First-principles data

Within r2SCAN+rVV10, cesium silver titanium telluride (Cs$_{2}$Ag$_{2}$TiTe$_{4}$) (C222) is found to have a magnetic moment of 0.00 μB/formula unit.

1T-Li$_{2}$MnO$_{2}$ was studied in r2SCAN+U, where its magnetic moment equals 0.00 μB/formula unit.

Within r²SCAN, hafnium molybdenum silicide (Hf$_{5}$MoSi$_{4}$) (P4/m) is found to have a magnetic moment of 0.00 μB/formula unit.

lithium manganese oxide (Li$_{5}$Mn$_{3}$O$_{8}$) (P1) was studied in r²SCAN, where its magnetic moment equals 0.00 μB/formula unit.

YMn2Si2 (I4/mmm) was studied in PBEsol (remark: other calculations of this phase find no net moment), where its magnetic moment equals 3.38 μB/formula unit.

Within r2SCAN+rVV10, BeP$_{2}$ (beryllium diphosphide) (C2/c) is found to have a magnetic moment of 0.00 μB/formula unit.

InTe (indium(II) telluride) (P6$_{3}$/mmc) was studied in r2SCAN+rVV10, where its magnetic moment equals 0.00 μB/formula unit.

Within r²SCAN, Be2 P4 Pb1 Si1 (I$\bar{4}$) is found to have a magnetic moment of 0.00 μB/formula unit.

Cl2 Cs1 K1 O8 (I$\bar{4}$m2) was studied in HSE06, where its magnetic moment equals 0.00 μB/formula unit.

Ba6Mg7 (R-3m) was studied in r²SCAN, where its magnetic moment equals 0.00 μB/formula unit.

cesium lithium hydride (CsLiH$_{2}$) (P4/mmm) was studied in r²SCAN, where its magnetic moment equals 0.00 μB/formula unit.

strontium manganese antimonide (SrMn$_{2}$Sb$_{2}$) (I4$_{1}$md) was studied in HSE06, where its magnetic moment equals 0.00 μB/formula unit.

D022 VPd$_{3}$ (I4/mmm) was studied in revPBE (remark: other calculations of this phase find no net moment), where its magnetic moment equals 0.71 μB/formula unit.

Within r²SCAN, Ar2 F6 I1 Na1 (Fm$\bar{3}$m) is found to have a magnetic moment of 0.00 μB/formula unit.

Ce1 O1 P1 Ru1 (P4/nmm) was studied in LDA, where its magnetic moment equals 0.48 μB/formula unit.

Within r2SCAN+U, F2 La2 Ni1 O3 (C2/c) is found to have a magnetic moment of 0.00 μB/formula unit.

silver beryllium tin telluride (Ag$_{2}$BeSnTe$_{4}$) (I$\bar{4}$) was studied in r2SCAN+rVV10, where its magnetic moment equals 0.00 μB/formula unit.

Within PBEsol, CdSmPd (P-62m) (remark: other calculations of this phase find no net moment) is found to have a magnetic moment of 5.94 μB/formula unit.

scandium cobalt phosphide (ScCoP) (Pnma) was studied in r²SCAN, where its magnetic moment equals 0.88 μB/formula unit.

Within PBE, lanthanum bismuth iron oxide (LaBiFe$_{2}$O$_{6}$) (R3) is found to have a magnetic moment of 0.00 μB/formula unit.

Within PBE+U, F1 Fe1 O3 Se1 (P2$_{1}$/c) is found to have a magnetic moment of 0.00 μB/formula unit.

Within r²SCAN, lead iridium oxide (Pb$_{3}$IrO$_{7}$) (Cmcm) is found to have a magnetic moment of 0.00 μB/formula unit.

Nb$_{5}$CrMn$_{4}$ intermetallic (P4/mmm) was studied in HSE12, where its magnetic moment equals 1.08 μB/formula unit.

Within PBE, GdCu$_{2}$ intermetallic (Imma) is found to have a magnetic moment of 0.00 μB/formula unit.